DFT results

Crystal & Symmetry & Method & min. pitch of two adjacent waveguides operating at 450 nm [nm] \\
\hline
YInO3 & Ibca & MPB, on r2SCAN with the gap of HSE06 & 847 \\